Calculated properties

With r2SCAN+rVV10, we obtain for PtSb(10$\bar{1}$0) on a TiTe$_2$(0001) substrate a work of separation of 0.391 J/m², a d$_{min}$ (film–substrate) of 3.25 Å and a Φ(PtSb) − Φ(TiTe$_2$) of -0.388 eV.
Calculations on CuSe$_2$(010) on a LaCuOSe(100) substrate with r2SCAN+rVV10 (remark: this method failed a lab check: work of separation) yield a work of separation of 0.61 J/m².
With r2SCAN+rVV10, we obtain for CaMgC$_2$O$_6$(10$\bar{1}$4) on an AgI(111)B substrate a work of separation of 0.292 J/m², a d$_{min}$ (film–substrate) of 2.14 Å and an interfacial dipole energy of -0.987 eV.
With r2SCAN+rVV10, we obtain for LaPt$_2$(111) on an IrF$_3$(01$\bar{1}$2) substrate (remark: this method failed a lab check: work of separation) a work of separation of 3.15 J/m².
Calculations on tetragonal MoO$_2$(101) on a Nb$_2$O$_5$(100) substrate with r2SCAN+rVV10 (remark: this method failed a lab check: work of separation) yield a work of separation of 2.68 J/m².
Calculations on SiC$_2$N$_4$(100) on an InI(010) substrate with r2SCAN+rVV10 yield a work of separation of 0.66 J/m², a d$_{min}$ (film–substrate) of 2.16 Å and an interfacial dipole energy of 2.22 eV.
With r2SCAN+rVV10, we obtain for P63/mmc Cr2AlC(0001) on Pm-3m LaPd3(111) a work of separation of 3.22 J/m², a d$_{min}$ (film–substrate) of 2.52 Å and a Φ(Cr$_2$AlC) − Φ(LaPd$_3$) of 1.01 eV.
Calculations on Pm-3m LaSn3(110) on F-43m CdS(110) with r2SCAN+rVV10 (remark: this method failed a lab check: work of separation) yield a work of separation of 0.94 J/m².
Calculations on Rb$_2$S(110) on a GaAs(110) substrate with r2SCAN+rVV10 yield a work of separation of 0.708 J/m², a d$_{min}$ (film–substrate) of 2.30 Å and an interfacial dipole energy of -2.81 eV.
With r2SCAN+rVV10, we obtain for Al(100) on a ZnGa$_2$O$_4$(110) substrate (remark: this method failed a lab check: work of separation) a work of separation of 2.03 J/m².
Calculations on Li$_3$Sb(100) on a Ca$_2$Ge(100) substrate, fit 2 with r2SCAN+rVV10 yield a work of separation of 1.12 J/m², a d$_{min}$ (film–substrate) of 2.52 Å and an interfacial dipole energy of 1.13 eV.
With r2SCAN+rVV10, we obtain for cubic ZnS(100) on a Ta$_3$N$_5$(110) substrate a work of separation of 1.03 J/m², a d$_{min}$ (film–substrate) of 1.97 Å and an interfacial dipole energy of 0.59 eV.
Calculations on V$_3$Si(100) on a SrSi$_6$N$_8$(100) substrate with r2SCAN+rVV10 (remark: this method failed a lab check: work of separation) yield a work of separation of 3.26 J/m².
Calculations on Pbcn FeAl3Si2(100) on Ccce AuSn4(001) with r2SCAN+rVV10 yield a work of separation of 1.53 J/m², a d$_{min}$ (film–substrate) of 2.46 Å and a Φ(FeAl$_3$Si$_2$) − Φ(AuSn$_4$) of 0.311 eV.
Calculations on ZrH$_2$(101) on a Co$_2$FeAl(100) substrate with r2SCAN+rVV10 yield a work of separation of 3.70 J/m², a d$_{min}$ (film–substrate) of 1.61 Å and a Φ(ZrH$_2$) − Φ(Co$_2$FeAl) of -0.29 eV.
Calculations on TiSi(110) on a TiN(100) substrate with r2SCAN+rVV10 yield a work of separation of 1.63 J/m², a d$_{min}$ (film–substrate) of 2.02 Å and a Φ(TiSi) − Φ(TiN) of 1.24 eV.
With r2SCAN+rVV10, we obtain for PdCoO$_2$(01$\bar{1}$2) on an AlAs(110) substrate (remark: this method failed a lab check: work of separation) a work of separation of 1.25 J/m².
Calculations on TaB(010) on a ZnSe(110) substrate with r2SCAN+rVV10 (remark: this method failed a lab check: work of separation) yield a work of separation of 2.50 J/m².
Calculations on the CuPd(110)/anatase-structured TiO$_2$(001) interface with r2SCAN+rVV10 (remark: this method failed a lab check: a work of adhesion's change between two substrates) yield a work of separation of 1.26 J/m², an adhesion energy W$_{ad}$ (capped at twice the metal's surface energy) of 1.26 J/m² and a contact angle θ of 111 degrees.
Calculations on AlP(110) on a LiH(100) substrate, fit 2 with r2SCAN+rVV10 yield a work of separation of 0.638 J/m², a d$_{min}$ (film–substrate) of 1.67 Å and an interfacial dipole energy of 1.77 eV.
Calculations on Pm(0001) on a Sr$_3$V$_2$O$_8$(0001) substrate with r2SCAN+rVV10 (remark: this method failed a lab check: work of separation) yield a work of separation of 1.06 J/m².
Calculations on P-3m1 Ge2Sb2Te5(0001) on P42/nmc HfO2(101) with r2SCAN+rVV10 yield a work of separation of 0.33 J/m², a d$_{min}$ (film–substrate) of 3.23 Å and an interfacial dipole energy of -0.14 eV.
Calculations on As$_2$S$_3$(010) on a MnF$_2$(100) substrate with r2SCAN+rVV10 yield a work of separation of 0.28 J/m², a d$_{min}$ (film–substrate) of 2.80 Å and an interfacial dipole energy of -0.50 eV.
With r2SCAN+rVV10, we obtain for P63/mmc Mg(10-11) on P42/mnm CrO2(110) a work of separation of 4.50 J/m², a d$_{min}$ (film–substrate) of 1.97 Å and a Φ(Mg) − Φ(CrO$_2$) of -2.19 eV.
Calculations on Li$_3$NbO$_4$(100) on a Cs$_2$S(001) substrate with r2SCAN+rVV10 yield a work of separation of 0.41 J/m², a d$_{min}$ (film–substrate) of 2.61 Å and an interfacial dipole energy of 1.34 eV.
With r2SCAN+rVV10, we obtain for Fm-3m BaO(100) on P-4m2 InGaP2(100) [zincblende (110)] a work of separation of 0.744 J/m², a d$_{min}$ (film–substrate) of 2.15 Å and an interfacial dipole energy of -2.52 eV.
With r2SCAN+rVV10, we obtain for Ga(010) on Al-ended V2AlC(0001) (211 MAX structure) a work of separation of 2.03 J/m², an adhesion energy W$_{ad}$ (capped at twice the metal's surface energy) of 2.03 J/m² and an equilibrium interface separation d$_{eq}$ of 2.30 Å.
Calculations on P213 RuSi(100) on P-3m1 SrMg2Bi2(10-11) with r2SCAN+rVV10 yield a work of separation of 1.72 J/m², a d$_{min}$ (film–substrate) of 2.68 Å and an interfacial dipole energy of 0.91 eV.
With r2SCAN+rVV10, we obtain for Li$_2$O(111) on a LiNbO$_2$(0001) substrate a work of separation of 1.42 J/m², a d$_{min}$ (film–substrate) of 1.86 Å and an interfacial dipole energy of 0.996 eV.
Calculations on Ca$_4$Sb$_2$O(001) on a MgF$_2$(100) substrate with r2SCAN+rVV10 yield a work of separation of 0.82 J/m², a d$_{min}$ (film–substrate) of 2.22 Å and an interfacial dipole energy of -0.55 eV.
With r2SCAN+rVV10, we obtain for P21/c SrNb2O6(101) on P42/mnm MgF2(101) a work of separation of 0.875 J/m², a d$_{min}$ (film–substrate) of 2.01 Å and an interfacial dipole energy of -0.270 eV.
With r2SCAN+rVV10, we obtain for IrO$_2$(101) on a triclinic HfZrO$_4$(110) [baddeleyite (110)] substrate (remark: this method failed a lab check: work of separation) a work of separation of 1.61 J/m².